Calculated properties

PET-OMat-S+D3(BJ) (machine-learned potential) predicts that P2S (P2_1/m) (remark: without LO-TO splitting) has an ω_max(Γ) of 494 cm^-1. r²SCAN+rVV10 predicts that Bi2ZnF12 (P-1) (remark: without LO-TO splitting) has an ω_max(Γ) of 599 cm^-1. vdW-DF-C09 gives CuAl2-type In2Cu (I4/mcm) (remark: without LO-TO splitting) an ω_max(Γ) of 180 cm^-1. PBEsol gives ZrCoAs (P4/nmm) (remark: without LO-TO splitting) an ω_max(Γ) of 267 cm^-1. r²SCAN predicts that SrMnN2 (P2_1/c) (remark: without LO-TO splitting) has an ω_max(Γ) of 687 cm^-1. HSE06 predicts that ZrPtGa (P6_3/mmc) (remark: without LO-TO splitting) has an ω_max(Γ) of 252 cm^-1. r²SCAN gives AlTaO4 (P2_1/c) (remark: without LO-TO splitting) an ω_max(Γ) of 894 cm^-1. MACE-MPA-0 (machine-learned potential) gives Ta3Co2Cu (P4/mmm) (remark: without LO-TO splitting) an ω_max(Γ) of 207 cm^-1. r²SCAN gives Al5As3Sb2 (R3m) (remark: without LO-TO splitting) an ω_max(Γ) of 379 cm^-1. HSE06 gives CsKNaAs (P-3m1) (remark: without LO-TO splitting) an ω_max(Γ) of 158 cm^-1. rVV10 gives Sr2SCl2 (R-3m) (remark: without LO-TO splitting) an ω_max(Γ) of 233 cm^-1. HSE06 predicts that Nb2Os (P-3m1) (remark: without LO-TO splitting) has an ω_max(Γ) of 260 cm^-1. PBEsol predicts that Mn3Mo (Immm) (biaxially strained by -0.8% in the (001) plane) (remark: without LO-TO splitting) has an ω_max(Γ) of 298 cm^-1. r²SCAN+rVV10 predicts that Bi3SbS6 (Cmc21) (remark: has imaginary modes; without LO-TO splitting) has an ω_max(Γ) of 315 cm^-1. r²SCAN+D4 predicts that B5N2P2As (Imm2) (remark: without LO-TO splitting) has an ω_max(Γ) of 941 cm^-1. MACE-MPA-0 (machine-learned potential) gives Be2ZnHg5S8 (C2) (remark: without LO-TO splitting) an ω_max(Γ) of 479 cm^-1. r²SCAN predicts that Pr3Si6N11 (P4bm) (remark: without LO-TO splitting) has an ω_max(Γ) of 1162 cm^-1. PBEsol gives Rh10SnPb (C2/m) (ε_[100] = -2%, uniaxial) (remark: without LO-TO splitting) an ω_max(Γ) of 237 cm^-1. N12 gives MgAc2O4 (I4/mmm) (remark: without LO-TO splitting) an ω_max(Γ) of 655 cm^-1. PBEsol predicts that Hf5ZrSe3 (R3) (remark: without LO-TO splitting) has an ω_max(Γ) of 236 cm^-1. r²SCAN+D3(BJ)-ATM gives CsSrH2F (P4/mmm) (remark: without LO-TO splitting) an ω_max(Γ) of 1075 cm^-1. PBEsol gives PtIrAl2 (Fm-3m) (remark: without LO-TO splitting) an ω_max(Γ) of 324 cm^-1. r²SCAN predicts that Mg2HgZn5Se8 (P3m1) (+3% strain along the [11-20] axis, no transverse cell relaxation) (remark: without LO-TO splitting) has an ω_max(Γ) of 325 cm^-1. r²SCAN gives MgTiRhGa (F-43m) (remark: without LO-TO splitting) an ω_max(Γ) of 341 cm^-1.